hexagonal V3Zn4 (P63/m, no. 176) by DFT-r2SCAN -> largest spin magnetic moment in an atom-centered sphere 1.67 Bohr magnetons